Calculated properties

Q: What does r2SCAN with HSE06 band edges give for Mg on Cu's site in CaCuSF [P4/nmm] (in the growth that favours it most) (remark: further charges may be stable)?
A: The defect formation energy at the valence band maximum (q = +1) is 0.69 eV and the defect formation energy at the valence band maximum (q = -1) is 6.17 eV.